Calculated properties

According to r²SCAN with HSE06 band edges, As in an interstitial position (Asᵢ) in monoclinic Al₇BN₈ in Cm (growth conditions most conducive to defect formation) has a formation energy with Fermi level in mid gap of 5.91 eV.